Computed values

r2SCAN meta-GGA predicts that Hf₄C₃ (R-3m) has a mean Bader atomic volume of hafnium of 14.4 Å3 and a mean Bader atomic volume of carbon of 14.0 Å3.
r2SCAN+U gives Ba4Mn3CmO12 (C2/m) a mean Bader atomic volume of barium of 22.5 Å3, a mean Bader atomic volume of manganese of 6.6 Å3, an average QTAIM atomic volume of Cm of 14.6 Å3 and a mean Bader atomic volume of oxygen of 12.9 Å3.
r2SCAN+rVV10 gives ordered BaTe₀.₂₅Se₀.₅S₀.₂₅ (Imma) a mean Bader atomic volume of barium of 28.8 Å3, a mean Bader atomic volume of tellurium of 51.5 Å3, a mean Bader atomic volume of selenium of 44.1 Å3 and a mean Bader atomic volume of sulfur of 41.1 Å3.
r2SCAN meta-GGA predicts that La8Ir3 (R-3) has a mean Bader atomic volume of lanthanum of 31.5 Å3 and a mean Bader atomic volume of iridium of 37.5 Å3.
r2SCAN meta-GGA predicts that CaNi₃PtB (P6/mmm) has a mean Bader atomic volume of calcium of 12.2 Å3, a mean Bader atomic volume of nickel of 12.8 Å3, a mean Bader atomic volume of platinum of 20.3 Å3 and a mean Bader atomic volume of boron of 7.8 Å3.
r2SCAN meta-GGA predicts that PtCuZn (P3m1) has a mean Bader atomic volume of platinum of 18.4 Å3, a mean Bader atomic volume of copper of 11.0 Å3 and a mean Bader atomic volume of zinc of 10.7 Å3.
r2SCAN meta-GGA gives Y4Mg3Ir (P4/mmm) a mean Bader atomic volume of yttrium of 20.7 Å3, a mean Bader atomic volume of magnesium of 28.7 Å3 and a mean Bader atomic volume of iridium of 35.0 Å3.
r2SCAN+rVV10 gives RbGe₂SiP₃ (Pmc2₁) a mean Bader atomic volume of rubidium of 29.5 Å3, a mean Bader atomic volume of germanium of 22.2 Å3, a mean Bader atomic volume of silicon of 13.3 Å3 and a mean Bader atomic volume of phosphorus of 30.1 Å3.
r2SCAN meta-GGA predicts that disodium hydrogen phosphate (Na₂HPO₄) (P2₁) has a mean Bader atomic volume of sodium of 8.5 Å3, a mean Bader atomic volume of hydrogen of 1.3 Å3, a mean Bader atomic volume of phosphorus of 2.9 Å3 and a mean Bader atomic volume of oxygen of 17.3 Å3.
r2SCAN+rVV10 predicts that Rb8Zr6GeBr20 (Fm-3m) has a mean Bader atomic volume of rubidium of 29.1 Å3, a mean Bader atomic volume of zirconium of 15.0 Å3, a mean Bader atomic volume of germanium of 25.0 Å3 and a mean Bader atomic volume of bromine of 39.5 Å3.
r2SCAN meta-GGA gives CaMnGe (P4/nmm) a mean Bader atomic volume of calcium of 15.0 Å3, a mean Bader atomic volume of manganese of 15.3 Å3 and a mean Bader atomic volume of germanium of 33.7 Å3.
r2SCAN+rVV10 gives La₃SnSb (Cmmm) a mean Bader atomic volume of lanthanum of 28.6 Å3, a mean Bader atomic volume of tin of 39.8 Å3 and a mean Bader atomic volume of antimony of 40.0 Å3.